Calculations on YAu2Sn (No. 225) with r2SCAN yield a modulus of rigidity (G) of 17.3 GPa, a Young modulus of 49.1 GPa, a Poisson's ratio ν of 0.42, a crystal density of 11.7 g/cm3, a bulk modulus −V(∂P/∂V) of 98.7 GPa and an elastic anisotropy index Aᵁ of 4.7.
With r2SCAN+rVV10, we obtain for C9H11NO6S (No. 2) a modulus of rigidity (G) of 6.0 GPa, a Young modulus of 16.1 GPa, a Poisson's ratio ν of 0.33, a crystal density of 1.73 g/cm3, a bulk modulus −V(∂P/∂V) of 14.0 GPa and an elastic anisotropy index Aᵁ of 5.7.
Calculations on La2Mg7 (No. 166) with r2SCAN yield a modulus of rigidity (G) of 21.4 GPa, a Young modulus of 54.1 GPa, a Poisson's ratio ν of 0.26, a crystal density of 3.06 g/cm3, a bulk modulus −V(∂P/∂V) of 37.9 GPa and an elastic anisotropy index Aᵁ of 0.16.
Calculations on Ba2SrIn (P4/mmm) with r2SCAN yield a modulus of rigidity (G) of 9.0 GPa, a Young modulus of 22.4 GPa, a Poisson's ratio ν of 0.24, a crystal density of 3.94 g/cm3, a bulk modulus −V(∂P/∂V) of 13.9 GPa and an elastic anisotropy index Aᵁ of 0.79.
Calculations on TiGaAl2 (No. 123) with r2SCAN yield a modulus of rigidity (G) of 68.3 GPa, a Young modulus of 171 GPa, a Poisson's ratio ν of 0.25, a crystal density of 4.66 g/cm3, a bulk modulus −V(∂P/∂V) of 115 GPa and an elastic anisotropy index Aᵁ of 0.11.
Calculations on Ba2FePtO6 (No. 166) with r2SCAN+U yield a modulus of rigidity (G) of 49.0 GPa, a Young modulus of 130 GPa, a Poisson's ratio ν of 0.33, a crystal density of 7.52 g/cm3, a bulk modulus −V(∂P/∂V) of 128 GPa and an elastic anisotropy index Aᵁ of 0.80.
With r2SCAN, we obtain for ZnInF4 (P1) a modulus of rigidity (G) of 30.4 GPa, a Young modulus of 81.3 GPa, a Poisson's ratio ν of 0.34, a crystal density of 5.70 g/cm3, a bulk modulus −V(∂P/∂V) of 76.3 GPa and an elastic anisotropy index Aᵁ of 1.2.
Calculations on Nb5Ga13 (Cmmm) with r2SCAN yield a modulus of rigidity (G) of 97.8 GPa, a Young modulus of 237 GPa, a Poisson's ratio ν of 0.21, a crystal density of 7.96 g/cm3, a bulk modulus −V(∂P/∂V) of 137 GPa and an elastic anisotropy index Aᵁ of 0.30.
With r2SCAN+rVV10, we obtain for La2GaSb (No. 63) a modulus of rigidity (G) of 27.9 GPa, a Young modulus of 70.9 GPa, a Poisson's ratio ν of 0.27, a crystal density of 6.07 g/cm3, a bulk modulus −V(∂P/∂V) of 49.2 GPa and an elastic anisotropy index Aᵁ of 1.2.
Calculations on Hf3Zr3Cu2Au (No. 107) with r2SCAN yield a modulus of rigidity (G) of 54 GPa and a Young modulus of 142 GPa.
With r2SCAN, we obtain for Mn2RhZn (F-43m) a modulus of rigidity (G) of 45.6 GPa, a Young modulus of 123 GPa, a Poisson's ratio ν of 0.35, a crystal density of 8.32 g/cm3, a bulk modulus −V(∂P/∂V) of 132 GPa and an elastic anisotropy index Aᵁ of 12.
With r2SCAN+rVV10, we obtain for RbSmTe2 (No. 166) a modulus of rigidity (G) of 18.7 GPa, a Young modulus of 46.7 GPa, a Poisson's ratio ν of 0.25, a crystal density of 5.37 g/cm3, a bulk modulus −V(∂P/∂V) of 30.9 GPa and an elastic anisotropy index Aᵁ of 1.0.
With r2SCAN, we obtain for Pd2PtSn4 (No. 12) a modulus of rigidity (G) of 30.8 GPa, a Young modulus of 83.5 GPa, a Poisson's ratio ν of 0.35, a crystal density of 9.84 g/cm3, a bulk modulus −V(∂P/∂V) of 91.5 GPa and an elastic anisotropy index Aᵁ of 3.7.
With r2SCAN, we obtain for CmO2 (Fm-3m) a modulus of rigidity (G) of 51.2 GPa, a Young modulus of 139 GPa, a Poisson's ratio ν of 0.36, a crystal density of 11.6 g/cm3, a bulk modulus −V(∂P/∂V) of 166 GPa and an elastic anisotropy index Aᵁ of 1.5.
Calculations on Zr3In (No. 223) with r2SCAN yield a modulus of rigidity (G) of 53.8 GPa, a Young modulus of 137 GPa, a Poisson's ratio ν of 0.27, a crystal density of 7.18 g/cm3, a bulk modulus −V(∂P/∂V) of 101 GPa and an elastic anisotropy index Aᵁ of 0.20.
Calculations on Na3BaGe3 (C2/m) with r2SCAN yield a modulus of rigidity (G) of 15 GPa and a Young modulus of 38 GPa.
Calculations on Li8Hf16N21 (No. 12) with r2SCAN yield a modulus of rigidity (G) of 155 GPa and a Young modulus of 371 GPa.
Calculations on Fe7Al12 (P-1) with r2SCAN yield a modulus of rigidity (G) of 73 GPa.
With r2SCAN+rVV10, we obtain for FeNb2S4 (P-3m1) a modulus of rigidity (G) of 45.8 GPa, a Young modulus of 114 GPa, a Poisson's ratio ν of 0.24, a crystal density of 5.21 g/cm3, a bulk modulus −V(∂P/∂V) of 66.4 GPa and an elastic anisotropy index Aᵁ of 1.7.
Calculations on C10H14ClMnN5O5 (P-1) with r2SCAN+rVV10 yield a modulus of rigidity (G) of 7.8 GPa, a Young modulus of 21.0 GPa, a Poisson's ratio ν of 0.35, a crystal density of 1.82 g/cm3, a bulk modulus −V(∂P/∂V) of 20.6 GPa and an elastic anisotropy index Aᵁ of 3.0.
Calculations on TiMn4Co10Ga5 (No. 166) with r2SCAN yield a modulus of rigidity (G) of 96.0 GPa, a Young modulus of 246 GPa, a Poisson's ratio ν of 0.28, a crystal density of 8.58 g/cm3, a bulk modulus −V(∂P/∂V) of 185 GPa and an elastic anisotropy index Aᵁ of 1.5.
With r2SCAN+rVV10, we obtain for RbAgGeF6 (P312) a modulus of rigidity (G) of 6 GPa and a Young modulus of 16 GPa.
Calculations on FeCo6 (I4/mmm) with r2SCAN yield a modulus of rigidity (G) of 109 GPa, a Young modulus of 278 GPa, a Poisson's ratio ν of 0.27, a crystal density of 8.75 g/cm3, a bulk modulus −V(∂P/∂V) of 204 GPa and an elastic anisotropy index Aᵁ of 1.0.
With r2SCAN+U+rVV10, we obtain for ScCrO3 (No. 62) a modulus of rigidity (G) of 109 GPa and a Young modulus of 280 GPa.
With r2SCAN, we obtain for La11Ni4In9 (No. 65) a modulus of rigidity (G) of 27.5 GPa, a Young modulus of 70.5 GPa, a Poisson's ratio ν of 0.28, a crystal density of 7.10 g/cm3, a bulk modulus −V(∂P/∂V) of 54.3 GPa and an elastic anisotropy index Aᵁ of 0.37.
With r2SCAN+rVV10, we obtain for BaWTeO5F2 (No. 14) a modulus of rigidity (G) of 24 GPa and a Young modulus of 62 GPa.
Calculations on K2AgSbS4 (No. 34) with r2SCAN+rVV10 yield a modulus of rigidity (G) of 13.1 GPa, a Young modulus of 33.7 GPa, a Poisson's ratio ν of 0.28, a crystal density of 3.44 g/cm3, a bulk modulus −V(∂P/∂V) of 25.6 GPa and an elastic anisotropy index Aᵁ of 0.18.
With r2SCAN, we obtain for AgGa6 (No. 123) a modulus of rigidity (G) of 15.0 GPa, a Young modulus of 41.8 GPa, a Poisson's ratio ν of 0.39, a crystal density of 6.87 g/cm3, a bulk modulus −V(∂P/∂V) of 64.8 GPa and an elastic anisotropy index Aᵁ of 1.6.
With r2SCAN+rVV10, we obtain for Al6HfTcSi16O42(O2)3 (No. 1) a modulus of rigidity (G) of 37 GPa and a Young modulus of 93 GPa.
Calculations on Sr3Bi2 (No. 148) with r2SCAN+rVV10 yield a modulus of rigidity (G) of 18.2 GPa, a Young modulus of 45.4 GPa, a Poisson's ratio ν of 0.25, a crystal density of 5.69 g/cm3, a bulk modulus −V(∂P/∂V) of 29.6 GPa and an elastic anisotropy index Aᵁ of 0.08.
Calculations on CdZr(AsO4)2 (No. 12) with r2SCAN yield a modulus of rigidity (G) of 37 GPa and a Young modulus of 93 GPa.
Calculations on Mg4Rh2PdAg (No. 166) with r2SCAN yield a modulus of rigidity (G) of 51.5 GPa, a Young modulus of 133 GPa, a Poisson's ratio ν of 0.29, a crystal density of 6.92 g/cm3, a bulk modulus −V(∂P/∂V) of 108 GPa and an elastic anisotropy index Aᵁ of 0.71.